Computed values

r2SCAN gives In2Ge (indium germanide) in P2_1/m a total moment μ_tot of 0.00 μB per formula unit.
r2SCAN+U+rVV10 predicts that MnF3 (manganese fluoride) in C2/c has a total moment μ_tot of 4.0 μB per formula unit.
r2SCAN+rVV10 gives RbMnAs in P4/nmm a total moment μ_tot of 0.00 μB per formula unit.
r2SCAN gives MgN8Nb8O24Sr15 in Cm a total moment μ_tot of 0.00 μB per formula unit.
PBEsol gives UPt4Sn in F-43m (remark: doubtful; another spin order may be lower) a total moment μ_tot of 2.07 μB per formula unit.
r2SCAN+rVV10 predicts that CO5Zn3 in P2_1 has a total moment μ_tot of 0.00 μB per formula unit.
r2SCAN predicts that Hf6PbS24Sb4Ta2 in P-31m has a total moment μ_tot of 0.00 μB per formula unit.
TASK gives BaMoV2O8 (barium molybdenum vanadium oxide) in P-3m1 (remark: another spin order may be lower) a total moment μ_tot of 2.00 μB per formula unit.
HSE06 predicts that Cs3LuH6 (cesium lutetium hydride) in P-1 has a total moment μ_tot of 0.00 μB per formula unit.
r2SCAN50 gives Sr2LuFeO6 (strontium lutetium iron oxide) in Fm-3m (remark: other calculations of this phase find no net moment) a total moment μ_tot of 3.0 μB per formula unit.
HSE06 gives Bi16O40PbS7 in P1 a total moment μ_tot of 0.00 μB per formula unit.
PBEsol gives intermetallic Cr2RhAu5 in I4/mmm (remark: another spin order may be lower) a total moment μ_tot of 8.04 μB per formula unit.
rev-vdW-DF2 predicts that S2Se2SnV in P2/m (remark: another spin order may be lower) has a total moment μ_tot of 0.76 μB per formula unit.
r2SCAN predicts that Mg2BeAl3 in P63/mmc has a total moment μ_tot of 0.00 μB per formula unit.
PBEsol predicts that MnGe2 (manganese germanide) in I4/mcm (remark: other calculations of this phase find no net moment) has a total moment μ_tot of 1.36 μB per formula unit.
LDA gives awaruite (FeNi3) a total moment μ_tot of 4.59 μB per formula unit.
PBEsol+SOC gives intermetallic PdNi3 in R-3m a total moment μ_tot of 2.15 μB per formula unit.
HSE06 gives Zn28PdO30 in Cm a total moment μ_tot of 0.00 μB per formula unit.
r2SCAN predicts that MnCoAs (manganese cobalt arsenide) in Pnma has a total moment μ_tot of 0.00 μB per formula unit.
PBEsol gives Bi2RuFeO6 (bismuth ruthenium iron oxide) in Cm (remark: another spin order may be lower) a total moment μ_tot of 4.86 μB per formula unit.
r2SCAN+rVV10 predicts that alpha-SnSe in Pnma has a total moment μ_tot of 0.00 μB per formula unit.
LDA gives S4Se2V3 in P3m1 (remark: other calculations of this phase find no net moment) a total moment μ_tot of 1.41 μB per formula unit.
r2SCAN+rVV10 gives SnGe2O6 in P-31m a total moment μ_tot of 0.00 μB per formula unit.
r2SCAN predicts that La2Th2O7 (lanthanum thorium oxide) in P-4m2 has a total moment μ_tot of 0.00 μB per formula unit.
r2SCAN predicts that intermetallic TaFe2 in Fd-3m has a total moment μ_tot of 4.16 μB per formula unit.
r2SCAN+U+rVV10 gives Ni2W3Cl14 (nickel tungsten chloride) in P-1 a total moment μ_tot of 2.00 μB per formula unit.
PBEsol predicts that Sr3MnN3 (strontium manganese nitride) in P6_3/m (remark: another spin order may be lower) has a total moment μ_tot of 1.15 μB per formula unit.
TM gives Ga2CrTeO8 in Cmmm (remark: another spin order may be lower) a total moment μ_tot of 2.00 μB per formula unit.
HSE06 predicts that GdOPZn in R-3m (remark: other calculations of this phase find no net moment) has a total moment μ_tot of 7.0 μB per formula unit.
HSE06 predicts that MgZnO2 (magnesium zinc oxide) in P4/mmm has a total moment μ_tot of 0.00 μB per formula unit.
r2SCAN predicts that Rb2K4CdP2Te in R-3m has a total moment μ_tot of 0.00 μB per formula unit.
r2SCAN predicts that Sr2HfO4 (strontium hafnium oxide) in Pbca has a total moment μ_tot of 0.00 μB per formula unit.